compound  space group  theory  result
tetragonal CdZnGeSe4  I-4  PET-MAD-S 1.6+D3(BJ) (machine-learned potential)  conventional cell volume 351.1 Å³; number of atoms in the cell 14
Zn4CdHgS6  Pm  MACE-MPA-0+D3(BJ) (machine-learned potential)  conventional cell volume 256.6 Å³; number of formula units Z 1